DFT results

DFT (r2SCAN) predicts that Hf8Ni4N in Imma has a conventional cell volume (52 atoms) of 875.2 Å³.
hybrid DFT (HSE06) gives Ag₇Au₂ in C2/m a conventional cell volume of 317.7 Å³ and a number of formula units Z of 2.
DFT-PBEsol predicts that NiTa₂V₃ in R-3m has a conventional cell volume (hexagonal axes) of 253.5 Å³, a number of atoms in the cell of 18 and a volume per atom of 14.08 Å³.
DFT (r2SCAN) gives Ba2GaTaO6 in P-3m1 a conventional cell volume (30 atoms) of 407.7 Å³.
DFT (r2SCAN) gives GeSSeSn in R3m a conventional cell volume (hexagonal axes, 12 atoms) of 295.8 Å³.
DFT-PBEsol gives B₂SiV₅ in I4/mcm a conventional cell volume (Z = 4) of 351.9 Å³.
DFT-PBEsol gives AsCHfTi in P6₃mc a conventional cell volume of 113.5 Å³ and a number of atoms in the cell of 8.
MACE-MPA-0+D3(BJ) (machine-learned potential) gives InO₃Sb in Pna2₁ a conventional cell volume (20 atoms) of 278.7 Å³.
hybrid DFT (HSE06) gives CsH₄O₅Sb in I-4 a conventional cell volume (22 atoms) of 265.1 Å³.
SevenNet-0+D3(BJ) (machine-learned potential) gives As₄O₂S₃Se in Cm a conventional cell volume (20 atoms) of 392.1 Å³.
DFT-PBEsol gives CeCoIrO₆ in P312 a conventional cell volume (Z = 1) of 105.4 Å³.
DFT (r2SCAN) gives AuIn₅Rh₆ in Cmmm a conventional cell volume (24 atoms) of 391.0 Å³.
r2SCAN+rVV10 gives ClF₆IrO₂ in Pmmn a conventional cell volume of 287.8 Å³, a number of atoms in the cell of 20 and a volume per atom of 14.39 Å³.
r2SCAN+U gives O₂SrTi in P4/mmm a conventional cell volume (8 atoms) of 123.4 Å³.
DFT (r2SCAN) predicts that LiHF2 in R-3m has a conventional cell volume (hexagonal axes, 12 atoms) of 99.36 Å³.
r2SCAN+rVV10 predicts that CrSO4 in C2/c has a conventional cell volume (Z = 4) of 289.0 Å³ and a volume per atom of 12.04 Å³.
PET-OMat-S (machine-learned potential) gives ordered CdS₀.₇₅Te₀.₂₅ in Amm2 a conventional cell volume of 456.9 Å³ and a number of atoms in the cell of 16.
DFT-PBEsol gives VNbN2 in Pmm2 a conventional cell volume of 38.19 Å³ and a number of atoms in the cell of 4.
PET-MAD-S 1.6+D3(BJ) (machine-learned potential) predicts that C5H5Br3GaN in P21/c has a conventional cell volume of 978.6 Å³ and a number of formula units Z of 4.
mBEEF gives BiCaO₄Sb in Cm a conventional cell volume of 244.7 Å³ and a number of atoms in the cell of 14.
DFT-PBE gives Cd₂P₂Sr in P-3m1 a conventional cell volume of 123.3 Å³ and a number of formula units Z of 1.
DFT (r2SCAN) predicts that hexagonal NiO₃Sr has a conventional cell volume (10 atoms) of 118.6 Å³.
DFT (r2SCAN) gives hcp Re in P63/mmc a conventional cell volume (2 atoms) of 29.41 Å³.
SevenNet-0 (machine-learned potential) gives FeCoPdMn in Pmmm (remark: doubtful: it relaxed to a cell whose proportions differ from the given one's by over 8%) a conventional cell volume of 48.91 Å³ and a number of formula units Z of 1.
DFT (r2SCAN) gives Cl₆Cs₂LaNa in I4/mmm a conventional cell volume (Z = 2) of 661.8 Å³ and a volume per atom of 33.09 Å³.
DFT (r2SCAN) gives BeCd₂MgTe₄ in P-42m a conventional cell volume (Z = 1) of 250.8 Å³ and a volume per atom of 31.35 Å³.
r2SCAN+SOC gives HfThCl8 in I-4m2 a conventional cell volume (20 atoms) of 504.8 Å³.
r2SCAN+rVV10 gives BrO₂U in Cmcm a conventional cell volume (16 atoms) of 331.8 Å³.
DFT (LDA) predicts that SiTi in Cmmm has a conventional cell volume of 55.01 Å³ and a number of atoms in the cell of 4.
DFT (r2SCAN) gives BeNaSb in P6₃/mmc a conventional cell volume (Z = 2) of 139.0 Å³.
hybrid DFT (HSE06) predicts that Nb₃Pt₈Zr in Immm has a conventional cell volume of 392.6 Å³ and a number of atoms in the cell of 24.
DFT-PBEsol predicts that Ag₂Ba₂CTe in P-6m2 has a conventional cell volume (Z = 1) of 158.4 Å³ and a volume per atom of 26.40 Å³.